According to HISS, Be$_2$Zn$_5$S$_7$ in R3m has a conventional cell volume (hexagonal axes, Z = 3) of 759.0 Å³ and a volume per atom of 18.07 Å³.